1. RhIrIn₂ in Pmmm, no. 47: r²SCAN CIE 1976 lightness 74, redness (a*) 1, color parameter b* 3, CIELAB chroma C* 3
2. Y₃Ag₂Zn₉ in Immm, no. 71: r²SCAN CIE 1976 lightness 82, redness (a*) 2, color parameter b* 5, CIELAB chroma C* 6
3. Sc₄Pd₅Al in P4/mmm, no. 123: r²SCAN CIE 1976 lightness 73, redness (a*) 2, color parameter b* 20, CIELAB chroma C* 20
4. Ta2NiSi in Amm2: r²SCAN CIE 1976 lightness 75, redness (a*) 1, color parameter b* 3, CIELAB chroma C* 3
5. NiPt₃ in C2/m, no. 12: r²SCAN CIE 1976 lightness 88, redness (a*) 0.00, color parameter b* 3, CIELAB chroma C* 3
6. Mg3CuGa12 in P4/mmm: r²SCAN CIE 1976 lightness 95, redness (a*) 2, color parameter b* 0.00, CIELAB chroma C* 2
7. LaMgPd₂Ga in I-4m2, no. 119: r²SCAN CIE 1976 lightness 80, redness (a*) 3, color parameter b* 15, CIELAB chroma C* 15
8. HfRhIrCu in Pmmm, no. 47: r²SCAN CIE 1976 lightness 80, redness (a*) 1, color parameter b* -1, CIELAB chroma C* 1
9. Ti3GeN2 in P63/mmc: r²SCAN CIE 1976 lightness 84, redness (a*) -1, color parameter b* 11, CIELAB chroma C* 11
10. Zr2GaSb in P21/m: r²SCAN CIE 1976 lightness 75, redness (a*) 1, color parameter b* 5, CIELAB chroma C* 5
11. MnRu₂As in Fm-3m, no. 225: r²SCAN CIE 1976 lightness 76, redness (a*) -1, color parameter b* -2, CIELAB chroma C* 2
12. Hf₅Al₃N in P6₃/mcm, no. 193: r²SCAN CIE 1976 lightness 78, redness (a*) 1, color parameter b* 7, CIELAB chroma C* 7